Calculated properties

r2SCAN meta-GGA gives monoclinic Ge₃In₅ (P2₁/c) a conventional cell volume of 1635 Å³ and a number of atoms in the cell of 64. revTPSS gives rhombohedral Co₃MnSc₂ (R3̄m) a conventional cell volume (hexagonal axes) of 240.3 Å³, a number of formula units Z of 3 and a volume per atom of 13.35 Å³. DFT-LDA gives tetragonal Fe₃IrTi₄ (P4/mmm) a conventional cell volume (8 atoms) of 100.8 Å³. r2SCAN meta-GGA gives Er8Os5Cu3 (Pmm2) a conventional cell volume of 350.4 Å³ and a number of atoms in the cell of 16. DFT (PBE) gives A15 AuNb₃ a conventional cell volume of 143.6 Å³ and a number of formula units Z of 2. HSE12 gives tetragonal N₂PbSi (I4̄2d) a conventional cell volume of 213.8 Å³ and a number of atoms in the cell of 16. r2SCAN meta-GGA gives tetragonal Ba₃OSn (I4/mcm) a conventional cell volume (20 atoms) of 654.6 Å³. PET-OMat-S (machine-learned potential) gives monoclinic As₄NiPt (P2₁/c) a conventional cell volume (12 atoms) of 208.8 Å³. r2SCAN meta-GGA gives BaPb4Te5 (Immm) a conventional cell volume of 735.6 Å³ and a number of formula units Z of 2. DFT (PBEsol) gives monoclinic La₂Pd₂SnZn (Pc) a conventional cell volume of 273.6 Å³ and a number of formula units Z of 2. r2SCAN meta-GGA gives rhombohedral HgLi₂O₂ (R3̄m) a conventional cell volume (hexagonal axes, Z = 3) of 185.7 Å³ and a volume per atom of 12.38 Å³. PBE+D3(BJ) predicts that monoclinic Bi₃SbTe₆ (Cm) has a conventional cell volume of 662.2 Å³ and a number of atoms in the cell of 20.